First-principles data

1. Li2VO2F in P63/mmc, No. 194: harmonic phonons (r²SCAN+U, with PBEsol+U's Born charges) lowest phonon frequency ω_min in r2SCAN+U (negative if imaginary, otherwise set to 0) 0 cm^-1, maximum phonon frequency ω_max calculated with r²SCAN+U 770 cm^-1, centroid of the r2SCAN+U phonon DOS 398 cm^-1, high-to-low edge ratio of the lowest vibrational band gap in r2SCAN with a Hubbard U correction (1 if no gap exists) 1, vibrational zero-point energy at the r2SCAN+U level 74.1 meV atom⁻¹, lattice vibrational entropy at 298 K from r²SCAN+U harmonic phonons 82.8 J/(mol K)
2. MgMnO2 in R-3m, No. 166: harmonic phonons (r²SCAN+U, with PBEsol+U's Born charges) lowest phonon frequency ω_min in r2SCAN+U (negative if imaginary, otherwise set to 0) 0 cm^-1, maximum phonon frequency ω_max calculated with r²SCAN+U 640 cm^-1, centroid of the r2SCAN+U phonon DOS 329 cm^-1, high-to-low edge ratio of the lowest vibrational band gap in r2SCAN with a Hubbard U correction (1 if no gap exists) 1, vibrational zero-point energy at the r2SCAN+U level 61.2 meV atom⁻¹, lattice vibrational entropy at 298 K from r²SCAN+U harmonic phonons 72.8 J/(mol K)